{"compound": "Mg3ZrO5", "space_group": "C2/m", "method": "r2SCAN meta-GGA", "cell volume [Å³]": 1418, "number of formula units Z": 16, "volume per atom [Å³]": 9.850}
{"compound": "lanthanum zinc tin silicide LaZnSn2Si", "space_group": "I4mm, #107", "method": "MACE-MPA-0 (machine-learned potential)", "cell volume [Å³]": 244.5, "number of atoms in the cell": 10}
{"compound": "AlB2-type zirconium diboride", "space_group": "P6/mmm, #191", "method": "MS1", "cell volume V [Å³]": 30.72, "number of atoms in the cell": 3, "volume per atom [Å³]": 10.24}
{"compound": "La2GaAlO6", "space_group": "I4/m", "method": "DFT (PBEsol)", "cell volume V (20 atoms) [Å³]": 223.5}